Task: estimate the Ziman's formula (on r2SCAN's electron-phonon coupling, with PBEsol's spin-orbit correction) result for SnHf<sub>2</sub>P (P6<sub>3</sub>/mmc, #194).
Answer: phonon-limited TCR at 300 K (r2SCAN, including any SOC correction) 0.349 % per K